Computed values

formula; space group; functional; band edge's slope at 300 K (valence edge at a fixed lattice) [meV/K]; band edge's zero point shift (valence edge at a fixed lattice) [meV]; band edge's shift at 300 K (valence edge at a fixed lattice) [meV]
chalcopyrite AlCuSe₂; -; r2SCAN meta-GGA; 0.01; 23; 20
orthorhombic Ca₂O₄Ti; Pnma, orthorhombic; r2SCAN meta-GGA; 0.36; 311; 367
ferroelectric orthorhombic O₂Zr; -; r2SCAN meta-GGA; 0.35; 263; 315